Calculated properties

- Au<sub>2</sub>O<sub>4</sub>Pb (I4<sub>1</sub>/a, tetragonal): DFT-PBE magnetic moment per atom 0.00 μ_B/atom